Simulation summary

crystal & space group & system & functional & remark & result \\
\hline
RbCe2CuTe4 & Cmcm & - & r²SCAN+rVV10 & - & energy above the convex hull 12 meV per atom; cohesive energy per atom 4.35 eV per atom; density 5.70 g/cm^3; heat of formation with spin-orbit effects included -1.366 eV per atom \\
Ca2MnScO6 & P21/c & - & r²SCAN+U & - & shortest Mn–O bond length 1.88 Å; shortest Sc–O bond length 2.06 Å; shortest Ca–O bond length 2.33 Å \\
MnPdCuGa & F-43m & - & r²SCAN & - & wavelength of the reflectance dip 460 nm; reflectance at the local minimum of the reflection spectrum 30 % \\
GaZn2Ag & Imm2 & - & r²SCAN & - & per-atom electron population of the occupied Ag(4d) states 9.8; occupied Ag 4d band centre relative to EF -5.77 eV; per-atom electron population of the occupied Zn(3d) states 10; occupied Zn 3d band centre relative to EF -8.00 eV; per-atom electron population of the occupied Ga(4s) states 1.5; occupied Ga 4s band centre relative to EF -6.60 eV \\
Cu2CoSnS4 (CCoTS) & I-42m & - & r²SCAN & - & Cu RMS displacement per axis at 298 K 0.120 Å; Co RMS displacement per axis at 298 K 0.096 Å; Sn RMS displacement per axis at 298 K 0.091 Å; S RMS displacement per axis at 298 K 0.093 Å \\
La2Ni4GeP3 & P4mm & - & r²SCAN & - & mean Bader effective charge QB of La 1.54 e; mean Bader effective charge QB of Ni -0.07 e; mean Bader effective charge QB of Ge -0.34 e; mean Bader effective charge QB of P -0.82 e \\
ThCe4O10 & I4/m & - & r²SCAN & - & C11 338 GPa; C12 131 GPa; C13 107 GPa; C33 363 GPa; C44 57.0 GPa; C66 83.1 GPa \\
melt-quenched amorphous C94H6 (mass density 3.098 g cm⁻³) & - & - & r²SCAN+rVV10 & a learned potential made the glass & modulus of elasticity 711.203 GPa; mean coordination number ⟨r⟩ 3.723; average bond distance 1.517 Å; E_form 0.578 eV per atom; pressure 12.796 GPa \\
α-quartz silicon dioxide & - & Zr–Cu complex (Zr_{Si}–Cu_{i}) & r²SCAN & - & metastable (+/0) defect level above the top of the valence band 5.09 eV \\
TcCoO4Cl & P-1 & - & HSE & - & computed smallest direct gap 2.54 eV \\
ScAsO3 & Pnma & temperature: 300 & r²SCAN & - & r2SCAN BTE lattice thermal conductivity along c at 300 K 6.01 W/m·K \\
Tl2NaKO2 & Cm & - & r²SCAN & - & energy above the convex hull 17 meV per atom; cohesive energy per atom 3.04 eV per atom; density 6.32 g/cm^3; heat of formation with spin-orbit effects included -1.048 eV per atom \\
VYS3 & Pnma & - & r²SCAN & - & V/N 19 Å³ per atom \\
melt-quenched amorphous Ge18Sb6Se76 (at.%) & - & - & r²SCAN+rVV10 & a learned potential made the glass & harmonic heat capacity at 500 K 0.304 J g⁻¹ K⁻¹; harmonic heat capacity at 600 K 0.306 J g⁻¹ K⁻¹ \\
Fe7Sb10O18Br8 & P-1 & - & r²SCAN+U+rVV10 & - & per-atom electron population of the occupied Fe(3d) states 6.2; occupied Fe 3d band centre relative to the VBM -3.37 eV; per-atom electron population of the occupied Sb(5s) states 1.6; occupied Sb 5s band centre relative to the VBM -6.85 eV; per-atom electron population of the occupied Sb(5p) states 1.5; occupied Sb 5p band centre relative to the VBM -4.24 eV \\
BiCa2Ba2SbSe & I4mm & - & r²SCAN+rVV10 and r²SCAN & - & electron Fröhlich parameter αe 1.29; stabilisation energy of the electron polaron 19 meV; polaron mass for electrons 0.32 mₑ; Fröhlich polaron coupling constant for holes 2.23; polaronic binding energy of a hole 32 meV; ⟨ħω_LO⟩ 14 meV \\
MnNaK2F6 & I4/mmm & - & r²SCAN+U & has imaginary modes & largest imaginary phonon frequency -49 1/cm; frequency of the highest phonon mode 638 1/cm; frequency of the uppermost LO branch as q → 0 638 1/cm \\
orthorhombic FeMnP & Pnma & - & GGA-PBEsol & - & current-weighted electron mean free path at 300 K 2.7 nm; net majority-spin polarisation of the electric current 47 % \\
InPd5Sb & P4/mmm & - & r²SCAN & metallic, and in good metals electrons carry most of the heat & electronic thermal conductivity LσT at 300 K (Wiedemann–Franz) 52 W/m·K; K/G 2.93; longitudinal sound velocity vL 4.53 km/s; transverse acoustic velocity 2.20 km/s; average sound velocity 2.47 km/s; Debye temperature 284 K; minimum lattice thermal conductivity 0.74 W/m·K \\
VNbO5 & P4/nmm & - & vdW-DF2 & - & directionally averaged hole effective mass (harmonic mean) 2.538 mₑ \\
Ni4Co2MoMn & P4/mmm & superlattice period 2 + 2 & PET-OMat-S (machine-learned potential) & - & E_f 0.0 eV per atom \\
Ba2MgO3 & C2/c & electrons & r²SCAN + SOC & - & peak τ-scaled power factor σS²/τ at 300 K 11 ×10¹⁰ W/(m K² s); peak τ-scaled power factor σS²/τ at 600 K 26 ×10¹⁰ W/(m K² s); peak τ-scaled power factor σS²/τ at 900 K 40 ×10¹⁰ W/(m K² s) \\
PbPd & Pnma & - & GGA-PBEsol & - & electronic DOS in a window of about ±0.4 eV centered on the Fermi energy 0.369 states/eV per atom \\
K3Tl3SnO8 & R-3m & - & r²SCAN & - & per-atom electron population of the occupied Sn(5s) states 0.7; occupied Sn 5s band centre relative to the VBM -5.62 eV; per-atom electron population of the occupied Sn(5p) states 0.9; occupied Sn 5p band centre relative to the VBM -3.01 eV; per-atom electron population of the occupied O(2p) states 5.0; occupied O 2p band centre relative to the VBM -1.69 eV \\